First-principles data

CuMnAs in P4/nmm (-1% biaxial strain in the (001) plane) was studied in DFT-PBEsol (remark: not the ground state), where its strain perpendicular to the (001) plane equals 0.774 %. Ac2 Li1 S6 Sb1 in P2₁/c, #14 was studied in DFT-r2SCAN, where its EFG Vzz (Li) equals 0.048 ×10²¹ V/m², its ηQ(Li) equals 0.82, its absolute value of eQV_zz/h at the lithium nucleus equals 0.047 MHz, its highest-frequency Li NQR line equals 0.026 MHz, its EFG Vzz (Ac) equals -11.1 ×10²¹ V/m² and its ηQ(Ac) equals 0.70. Within r²SCAN+U, Br6 K1 Na1 Np1 in P3̄1c, #163 is found to have a cell volume per atom of 37.2 Å3/atom. Li2 O3 Ti1 in C2/c, #15 was studied in r²SCAN+U, where its formation energy from the elements equals -2.87 eV atom⁻¹. When Li2 O3 Ti1 (A) is measured, the formation enthalpy is -1670.7 kJ/mol, or -2.8859 eV/atom (298 K). Within DFT-HSE06, K5 Nb1 P4 Sr1 in Cc, #9 is found to have a calculated energy band gap of 1.96 eV. Within r²SCAN+rVV10 with HSE06 band edges, a substitutional nitrogen impurity at the sulfur site (N_{S}) in Ag2 Cd1 S4 Sn1 in Pc, #7 (2a (0.86, 0.18, 0.5)) is found to have a free-to-bound emission linewidth at 300 K (hole capture in charge state -1) of 0.26 eV. NaSn5 in P-421m was studied in DFT-r2SCAN, where its density of electronic states at εF equals 0.16 per eV per atom. Within DFT-r2SCAN, C1 Os1 Ta2(101̄0) in P6₃/mmc, #194 is found to have a workfunction of 4.21 eV. Within DFT-PBEsol, Ba2 Fe2 H2 O1 Se2 in I4/mmm, #139 is found to have a formation energy from the elements of -0.88 eV atom⁻¹. Electron carriers in C15 Laves phase BaPd₂ was studied in r²SCAN + SOC (remark: The undoped crystal's own electrons and holes change the coefficient by 10 μV/K or more up to 10²¹ per cm³ at 300 K, up to 10²¹ at 600 K and up to 10²¹ at 900 K, and the second set's often at heavier doping and lower temperature too. Those values hang on the overlap, and on giving electrons and holes the same relaxation time. HSE06 gives these bands no gap), where its S at carrier concentration 1e+18 cm⁻³ and T = 600 K equals -43 μV K⁻¹, its S at carrier concentration 1e+19 cm⁻³ and T = 600 K equals -43 μV K⁻¹, its S at carrier concentration 1e+20 cm⁻³ and T = 600 K equals -45 μV K⁻¹ and its S at carrier concentration 1e+21 cm⁻³ and T = 600 K equals -55 μV K⁻¹. Within r²SCAN + SOC, Co1 Fe1 Y2 in R3m, #160 is found to have a Co orbital magnetic moment (spin quantization axis along a) of 0.033 Bohr magnetons. Within r²SCAN+U, ZnVSi2O6 in C2/c is found to have a nearest-neighbour Si–O distance of 1.61 angstrom, a nearest-neighbour Zn–O distance of 1.92 angstrom and a nearest-neighbour V–O distance of 2.12 angstrom. Within r²SCAN with HSE06 band edges, a substitutional phosphorus impurity at the silicon site (P_{Si}) in Na₂MgSi₅O₁₂ pyroxene (4g site at (0.2, 0.34, 0.46), under growth conditions most favorable to the defect) is found to have an E_form at the VBM (q = +1) of -2.72 eV, an E_form at the VBM (q = 0) of 3.43 eV and an E_form at the VBM (q = -1) of 8.56 eV. Within r²SCAN+rVV10, Ag1 Sb1 Se4 Sn2 in P2/m, #10 is found to have a Re εr at 633 nm wavelength of -4.1 and an imaginary part of the dielectric function at 633 nm of 27. Within r²SCAN+U, Cr1 O6 Rb1 U1 in P2₁/c, #14 is found to have a number of electrons in occupied 5f states per U atom of 2.5, a mean energy of the filled uranium 5f states measured from the valence band edge of -2.29 eV, a number of electrons in occupied 2p states per O atom of 4.6 and a mean energy of the filled oxygen 2p states measured from the valence band edge of -2.99 eV. Within DFT-r2SCAN, B4 Ce2 Ni5 in C2/m, #12 is found to have a bulk modulus B of 144 GPa.